Q: What does AM05 give for Mn₃Ni [I4/mmm] (remark: doubtful: the cell isn't fully relaxed)?
A: The unit cell volume is 82.03 Å³ and the number of atoms in the cell is 8.

Q: What does HSE give for Ti4PtNiAl6 [Imm2]?
A: The unit cell volume (Z = 2) is 360.4 Å³.

Q: What does GGA-PBEsol give for PuRu₃C [Pm3̄m]?
A: The unit cell volume (Z = 1) is 69.28 Å³.

Q: What does r²SCAN give for keatite (SiO2) [P43212]?
A: The unit cell volume is 489.6 Å³, the number of formula units Z is 12 and the volume per atom is 13.60 Å³.